Calculations on Si$_{2}$CGe in Cm with PBEsol yield a volume of the unit cell (24 atoms) of 361.5 Å³ and a volume per atom of 15.06 Å³. With LDA, we obtain for Mo$_{2}$RuCu in Fm$\bar{3}$m a volume of the unit cell of 221.2 Å³ and a number of atoms in the cell of 16. Calculations on Ti$_{3}$Mo$_{3}$Al$_{2}$C$_{4}$ in P3m1 with r²SCAN yield a volume of the unit cell of 148.5 Å³ and a number of atoms in the cell of 12. With r2SCAN+U, we obtain for zircon scandium vanadate a volume of the unit cell of 281.3 Å³ and a number of atoms in the cell of 24. With AM05, we obtain for cubic PbHfO3 in Pm-3m a volume of the unit cell (Z = 1) of 70.13 Å³. Calculations on SrLaAu$_{2}$P$_{2}$ in P$\bar{3}$m1 with vdW-DF3-opt2 yield a volume of the unit cell of 135.7 Å³ and a number of atoms in the cell of 6. Calculations on NaAgS in I4/mmm with LAK yield a volume of the unit cell (Z = 8) of 676.4 Å³. Calculations on orthorhombic perovskite NaOsO$_{3}$ with revPBE+D3 yield a volume of the unit cell (20 atoms) of 218.2 Å³. With PET-OMat-S (machine-learned potential), we obtain for Li$_{2}$CdSnSe$_{4}$ in I$\bar{4}$2m a volume of the unit cell of 430.4 Å³ and a number of formula units Z of 2. With MACE-MPA-0 (machine-learned potential), we obtain for Ba6SiGeO2 in I-42m a volume of the unit cell of 629.6 Å³ and a number of formula units Z of 2. With r2SCAN+rVV10, we obtain for NO$_{2}$Br in Pnma a volume of the unit cell (16 atoms) of 300.2 Å³ and a volume per atom of 18.76 Å³. With MACE-MPA-0+D3(BJ) (machine-learned potential), we obtain for Bi$_{4}$InSbTe$_{9}$ in Cm a volume of the unit cell of 986.9 Å³ and a number of atoms in the cell of 30.